r2SCAN shifted to the HSE06 gap predicts that BaPdIO6 in C2 has a calculated absorption onset relative to the band gap of 0.11 eV, a threshold energy for direct absorption of 10 per micrometer of 2.50 eV, a direct-transition absorption coefficient α(589 nm) of 0.00 per μm and a photovoltaic efficiency limit of a 0.5 μm film from direct optical transitions of 10.5 %.
r2SCAN shifted to the HSE06 gap predicts that CsPb in I4$_1$/acd has a calculated absorption onset relative to the band gap of 0.17 eV, a threshold energy for direct absorption of 10 per micrometer of 1.45 eV, a direct-transition absorption coefficient α(589 nm) of 44 per μm and a photovoltaic efficiency limit of a 0.5 μm film from direct optical transitions of 25.1 %.
r2SCAN shifted to the HSE06 gap+SOC predicts that BiK$_2$Li in Cmcm has a calculated absorption onset relative to the band gap of 0.16 eV, a threshold energy for direct absorption of 10 per micrometer of 1.74 eV, a direct-transition absorption coefficient α(589 nm) of 32 per μm and a photovoltaic efficiency limit of a 0.5 μm film from direct optical transitions of 17.1 %.
r2SCAN+U shifted to the HSE06 gap predicts that BiCrNbO$_6$ in Cmm2 has a calculated absorption onset relative to the band gap of 0.71 eV, a threshold energy for direct absorption of 10 per micrometer of 2.04 eV, a direct-transition absorption coefficient α(589 nm) of 9.6 per μm and a photovoltaic efficiency limit of a 0.5 μm film from direct optical transitions of 14.0 %.
r2SCAN+rVV10 shifted to the HSE06 gap gives FSe in P1 a calculated absorption onset relative to the band gap of 0.13 eV, a threshold energy for direct absorption of 10 per micrometer of 2.61 eV, a direct-transition absorption coefficient α(589 nm) of 0.00 per μm and a photovoltaic efficiency limit of a 0.5 μm film from direct optical transitions of 12.6 %.
r2SCAN shifted to the HSE06 gap predicts that Ca$_2$Na$_2$O$_6$Os in C2/m has a calculated absorption onset relative to the band gap of 0.04 eV, a threshold energy for direct absorption of 10 per micrometer of 1.69 eV, a direct-transition absorption coefficient α(589 nm) of 0.00 per μm and a photovoltaic efficiency limit of a 0.5 μm film from direct optical transitions of 15.0 %.
r2SCAN+rVV10 shifted to the HSE06 gap predicts that AgCeCl$_6$Cs in P$\bar{3}$1c has a calculated absorption onset relative to the band gap of 0.12 eV, a threshold energy for direct absorption of 10 per micrometer of 2.26 eV, a direct-transition absorption coefficient α(589 nm) of 0.25 per μm and a photovoltaic efficiency limit of a 0.5 μm film from direct optical transitions of 12.1 %.
r2SCAN+rVV10 shifted to the HSE06 gap predicts that Na3LiNp2Se6 in C2/m has a calculated absorption onset relative to the band gap of 0.08 eV, a threshold energy for direct absorption of 10 per micrometer of 2.86 eV, a direct-transition absorption coefficient α(589 nm) of 0.00 per μm and a photovoltaic efficiency limit of a 0.5 μm film from direct optical transitions of 16.3 %.
r2SCAN shifted to the HSE06 gap gives Ga$_2$InN$_3$ in Cmc2$_1$ a calculated absorption onset relative to the band gap of 0.02 eV, a threshold energy for direct absorption of 10 per micrometer of 3.23 eV, a direct-transition absorption coefficient α(589 nm) of 0.00 per μm and a photovoltaic efficiency limit of a 0.5 μm film from direct optical transitions of 18.5 %.
r2SCAN shifted to the HSE06 gap predicts that Bi$_2$Gd$_3$O$_8$ in Cm has a calculated absorption onset relative to the band gap of 0.13 eV, a threshold energy for direct absorption of 10 per micrometer of 0.82 eV, a direct-transition absorption coefficient α(589 nm) of 0.090 per μm and a photovoltaic efficiency limit of a 0.5 μm film from direct optical transitions of 17.1 %.
r2SCAN shifted to the HSE06 gap predicts that CuS$_3$SrTb in Cmcm (remark: 4f levels left out) has a calculated absorption onset relative to the band gap of 0.68 eV, a threshold energy for direct absorption of 10 per micrometer of 3.94 eV, a direct-transition absorption coefficient α(589 nm) of 0.00 per μm and a photovoltaic efficiency limit of a 0.5 μm film from direct optical transitions of 5.7 %.
r2SCAN+rVV10 shifted to the HSE06 gap gives K$_3$PaS$_8$Y$_3$ in R$\bar{3}$m a calculated absorption onset relative to the band gap of 0.20 eV, a threshold energy for direct absorption of 10 per micrometer of 4.68 eV, a direct-transition absorption coefficient α(589 nm) of 3.1 per μm and a photovoltaic efficiency limit of a 0.5 μm film from direct optical transitions of 16.4 %.
r2SCAN+rVV10 shifted to the HSE06 gap predicts that CdPSbSn in Cc has a calculated absorption onset relative to the band gap of 0.21 eV, a threshold energy for direct absorption of 10 per micrometer of 1.70 eV, a direct-transition absorption coefficient α(589 nm) of 34 per μm and a photovoltaic efficiency limit of a 0.5 μm film from direct optical transitions of 16.5 %.
r2SCAN shifted to the HSE06 gap gives Ca$_3$La$_2$N$_6$Pu in C2/m a calculated absorption onset relative to the band gap of 0.02 eV, a threshold energy for direct absorption of 10 per micrometer of 2.37 eV, a direct-transition absorption coefficient α(589 nm) of 7.9 per μm and a photovoltaic efficiency limit of a 0.5 μm film from direct optical transitions of 28.0 %.
r2SCAN+rVV10 shifted to the HSE06 gap predicts that Fr2LiAlP2 in Ibam has a calculated absorption onset relative to the band gap of 0.21 eV, a threshold energy for direct absorption of 10 per micrometer of 2.66 eV, a direct-transition absorption coefficient α(589 nm) of 0.00 per μm and a photovoltaic efficiency limit of a 0.5 μm film from direct optical transitions of 15.7 %.
r2SCAN+rVV10 shifted to the HSE06 gap predicts that Cl$_2$IRbSn in P2$_1$/m has a calculated absorption onset relative to the band gap of 0.16 eV, a threshold energy for direct absorption of 10 per micrometer of 2.95 eV, a direct-transition absorption coefficient α(589 nm) of 0.00 per μm and a photovoltaic efficiency limit of a 0.5 μm film from direct optical transitions of 6.4 %.
r2SCAN shifted to the HSE06 gap+SOC predicts that Ag$_2$Bi$_2$NaRb$_3$ in Pm has a calculated absorption onset relative to the band gap of 0.32 eV, a threshold energy for direct absorption of 10 per micrometer of 1.61 eV, a direct-transition absorption coefficient α(589 nm) of 30 per μm and a photovoltaic efficiency limit of a 0.5 μm film from direct optical transitions of 21.9 %.
r2SCAN shifted to the HSE06 gap gives PuTiO3Cl in C2/m a calculated absorption onset relative to the band gap of 0.06 eV, a threshold energy for direct absorption of 10 per micrometer of 2.66 eV, a direct-transition absorption coefficient α(589 nm) of 0.00 per μm and a photovoltaic efficiency limit of a 0.5 μm film from direct optical transitions of 11.0 %.
r2SCAN+rVV10 shifted to the HSE06 gap predicts that Cs$_4$O$_4$Rh in I4/m has a calculated absorption onset relative to the band gap of 0.43 eV, a threshold energy for direct absorption of 10 per micrometer of 3.11 eV, a direct-transition absorption coefficient α(589 nm) of 0.00 per μm and a photovoltaic efficiency limit of a 0.5 μm film from direct optical transitions of 3.4 %.
r2SCAN shifted to the HSE06 gap gives Na$_4$O$_8$Sc$_3$Tc in R$\bar{3}$m a calculated absorption onset relative to the band gap of 0.18 eV, a threshold energy for direct absorption of 10 per micrometer of 2.09 eV and a photovoltaic efficiency limit of a 0.5 μm film from direct optical transitions of 10.1 %.
r2SCAN+U shifted to the HSE06 gap gives Ba$_2$CrMnO$_6$ in C2/m a calculated absorption onset relative to the band gap of 0.33 eV, a threshold energy for direct absorption of 10 per micrometer of 4.61 eV, a direct-transition absorption coefficient α(589 nm) of 0.00 per μm and a photovoltaic efficiency limit of a 0.5 μm film from direct optical transitions of 7.8 %.
r2SCAN+U shifted to the HSE06 gap gives Na₂FeU₂(C₂O₄)₆·4H₂O in P1̄ a calculated absorption onset relative to the band gap of 0.80 eV, a threshold energy for direct absorption of 10 per micrometer of 5.45 eV, a direct-transition absorption coefficient α(589 nm) of 0.00 per μm and a photovoltaic efficiency limit of a 0.5 μm film from direct optical transitions of 3.9 %.
r2SCAN+rVV10 shifted to the HSE06 gap gives NSbSr$_4$Te in Cmcm a calculated absorption onset relative to the band gap of 0.80 eV, a threshold energy for direct absorption of 10 per micrometer of 2.57 eV, a direct-transition absorption coefficient α(589 nm) of 3.8 per μm and a photovoltaic efficiency limit of a 0.5 μm film from direct optical transitions of 18.1 %.
r2SCAN shifted to the HSE06 gap gives FeP4 in C2/c a calculated absorption onset relative to the band gap of 0.38 eV, a threshold energy for direct absorption of 10 per micrometer of 2.47 eV, a direct-transition absorption coefficient α(589 nm) of 0.00 per μm and a photovoltaic efficiency limit of a 0.5 μm film from direct optical transitions of 14.2 %.